DFT results

| formula | space group | theory | result |
|---|---|---|---|
| Mg4TiN4 | No. 2 | r2SCANh | volume of the unit cell (Z = 2) 212.2 Å³; volume per atom 11.79 Å³ |
| β-tin elemental silicon | - | SevenNet-l3i5 (machine-learned potential) | cell volume V 61.30 Å³; number of atoms in the cell 4; volume per atom 15.32 Å³ |
| indium(II) telluride | No. 194 | MACE-MPA-0+D3(BJ) (machine-learned potential) | unit cell volume 282.4 Å³; number of formula units Z 4; volume per atom 35.30 Å³ |
| Mg2ZnGe2O7 | No. 113 | DFT-PBEsol | cell volume V (Z = 2) 299.9 Å³ |